Crystal & Symmetry & Theory & Result \\
\hline
Na2S & No. 194 & PBEsol+D3(BJ) & unit cell volume 110.6 Å³; number of formula units Z 2; volume per atom 18.43 Å³ \\
NaCl-type STh & - & r2SCANh & unit-cell volume 186.6 Å³; number of atoms in the cell 8 \\